{"formula": "orthorhombic Se4 Sn1 Zr1", "sg": "Imm2, no. 44", "case": "temperature: 300", "xc": "HSE06+D3", "lattice thermal conductivity along the c axis at 300 K (BTE, HSE06) [W/m·K]": 1.28}